Simulation summary

With r²SCAN+U, we obtain for CrPaGe2O8 in I-4m2 an electron effective mass m<sub>n</sub>* (density of states) of 4.8 m0, an effective density of states in the conduction band at 300 K of 2.6e+20 cm⁻³, an energy offset of the next same-spin conduction band of 0.39 eV, a m<sub>h</sub>* of 3.7 m0, a hole density-of-states effective mass of 7.6 m0 and an effective valence band density of states (300 K) of 5.3e+20 cm⁻³.

With r²SCAN, we obtain for EuPt<sub>2</sub>As<sub>2</sub> in P4/nmm, No. 129 a calculated SOC-corrected band gap of 0.00 eV.